Calculated properties

compound; symmetry; functional; result
TaB; Cmcm; r²SCAN+D3(BJ); "cell volume 88.82 Å³; number of formula units Z 4"
Au3CuSn4; C2/m; SevenNet-l3i5 (machine-learned potential); "cell volume 363.3 Å³; number of formula units Z 2"
In5GaAs3Sb3; Pmm2; DFT-PBEsol; cell volume (12 atoms) 364.5 Å³
SiGe; Imm2; Tersoff (force field); "cell volume 181.3 Å³; number of formula units Z 4; volume per atom 22.66 Å³"